compound & functional & relative formation volume [%] & ΔH_f [kJ/mol] & energy above competing phases [kJ/mol] & Young's modulus (Y) [GPa] & bulk elastic modulus [GPa] & polycrystalline shear modulus [GPa] \\
\hline
CuAl intermetallic & r2SCAN & 0.08 & -46.00 & -6.32 & 196.000 & 126.7 & 78.9 \\